Simulation summary

hybrid DFT (HSE06) predicts that Ca3BN3 in P4/mmm has a calculated energy band gap of 1.35 eV.
hybrid DFT (HSE06) predicts that UH2O4 in Cmce (+1% (100) biaxial strain) has a calculated energy band gap of 3.96 eV.